{"formula": "AlCdZn2Pt4", "sg": "Amm2", "xc": "DFT-HSE06", "unit cell volume [Å³]": 480.6, "number of formula units Z": 4}
{"formula": "KNaN2O4", "sg": "Pmm2", "xc": "DFT-r2SCAN", "cell volume V (8 atoms) [Å³]": 126.9}
{"formula": "cubic BaZrO3", "sg": "Pm-3m", "xc": "DFT-PBE", "cell volume V (5 atoms) [Å³]": 76.01}
{"formula": "Ag5Y6", "sg": "Immm", "xc": "DFT-r2SCAN", "cell volume V (22 atoms) [Å³]": 559.2, "volume per atom [Å³]": 25.42}
{"formula": "PdRh5", "sg": "P4/mmm", "xc": "rSCAN", "cell volume [Å³]": 83.61, "number of formula units Z": 1}
{"formula": "TiSiO4", "sg": "P21", "xc": "MACE-MPA-0 (machine-learned potential)", "volume of the conventional unit cell (Z = 2) [Å³]": 250.1}
{"formula": "La2Ba3Sb4", "sg": "Pnma", "xc": "DFT-r2SCAN", "volume of the unit cell (36 atoms) [Å³]": 1500}
{"formula": "Zn3HgMgSe5", "sg": "Imm2", "xc": "PET-MAD-S 1.6 (machine-learned potential)", "cell volume V [Å³]": 494.5, "number of formula units Z": 2}
{"formula": "Ga5Ag5Ca2", "sg": "Pmmm", "xc": "DFT-r2SCAN", "conventional cell volume [Å³]": 231.6, "number of atoms in the cell": 12, "volume per atom [Å³]": 19.30}
{"formula": "RhAu3Sr2Ba8O16", "sg": "Pmm2", "xc": "DFT-r2SCAN", "unit cell volume [Å³]": 511.8, "number of atoms in the cell": 30}
{"formula": "GeN3Cl", "sg": "P21/m", "xc": "DFT-r2SCAN", "remark": "doubtful: it relaxed to a cell whose proportions differ from the given one's by over 8%", "volume of the unit cell (10 atoms) [Å³]": 182.0}
{"formula": "Ba2MnH7", "sg": "Cm", "xc": "HISS+SOC", "volume of the conventional unit cell (Z = 2) [Å³]": 258.7}
{"formula": "CN", "sg": "P63mc", "xc": "DFT-PBEsol", "cell volume V [Å³]": 24.73, "number of atoms in the cell": 4}
{"formula": "Cu2Co3", "sg": "R-3m", "xc": "MACE-MPA-0 (machine-learned potential)", "unit-cell volume (hexagonal axes) [Å³]": 170.2, "number of atoms in the cell": 15, "volume per atom [Å³]": 11.34}
{"formula": "GeZrO3", "sg": "P4mm", "xc": "DFT-HSE06", "unit cell volume (5 atoms) [Å³]": 70.01, "volume per atom [Å³]": 14.00}
{"formula": "SnCaRb2O4", "sg": "Pnnm", "xc": "r²SCAN+rVV10", "unit cell volume (16 atoms) [Å³]": 250.4}
{"formula": "CdZn3S2Te2", "sg": "P4/mmm", "xc": "PET-MAD-S 1.6 (machine-learned potential)", "unit cell volume (8 atoms) [Å³]": 170.9, "volume per atom [Å³]": 21.37}
{"formula": "Cd2ZnMg2S2Te3", "sg": "Cm", "xc": "DFT-r2SCAN", "volume of the unit cell [Å³]": 574.3, "number of formula units Z": 2}
{"formula": "CdRu2Y3", "sg": "P4/mmm", "xc": "PET-OMat-S (machine-learned potential)", "unit cell volume [Å³]": 132.9, "number of atoms in the cell": 6, "volume per atom [Å³]": 22.16}
{"formula": "TaNaF6", "sg": "Fm-3m", "xc": "DFT-PBE", "cell volume V (32 atoms) [Å³]": 617.6}
{"formula": "Zn4Cu3", "sg": "I4/mmm", "xc": "PET-OMat-S (machine-learned potential)", "volume of the unit cell (Z = 2) [Å³]": 186.2}
{"formula": "C15 Laves phase BaPd2", "sg": "Fd-3m", "xc": "DFT-PBEsol", "volume of the unit cell [Å³]": 501.9, "number of atoms in the cell": 24}
{"formula": "CuK2Sb", "sg": "Cmcm", "xc": "HSEsol", "cell volume V [Å³]": 508.8, "number of atoms in the cell": 16}
{"formula": "orthorhombic PbCsBr3", "xc": "r²SCAN+rVV10", "conventional cell volume [Å³]": 782.8, "number of formula units Z": 4}
{"formula": "scheelite-type ZrGeO4", "xc": "DFT (LDA)", "volume of the conventional unit cell (24 atoms) [Å³]": 243.1, "volume per atom [Å³]": 10.13}
{"formula": "Ni2AuAgSr2Si4", "sg": "C222", "xc": "DFT-r2SCAN", "volume of the unit cell (20 atoms) [Å³]": 363.1, "volume per atom [Å³]": 18.16}
{"formula": "TaSSe", "sg": "P63mc", "xc": "PBE+D3(BJ)", "unit cell volume [Å³]": 121.0, "number of atoms in the cell": 6}
{"formula": "Cd2SSe", "sg": "Pmmn", "xc": "SevenNet-l3i5 (machine-learned potential)", "unit cell volume [Å³]": 178.5, "number of formula units Z": 2, "volume per atom [Å³]": 22.31}
{"formula": "C8H7CuO2S", "sg": "Pc", "xc": "r²SCAN+rVV10", "volume of the conventional unit cell (Z = 2) [Å³]": 375.1}
{"formula": "PtPdS2", "sg": "R3m", "xc": "r²SCAN+rVV10", "unit cell volume (hexagonal axes, Z = 3) [Å³]": 211.2}
{"formula": "NiCO3", "sg": "R-3c", "xc": "revTPSS", "unit cell volume (hexagonal axes) [Å³]": 269.1, "number of atoms in the cell": 30, "volume per atom [Å³]": 8.970}
{"formula": "Bi3TlK2", "sg": "P-3m1", "xc": "r²SCAN+rVV10", "volume of the unit cell (12 atoms) [Å³]": 463.3}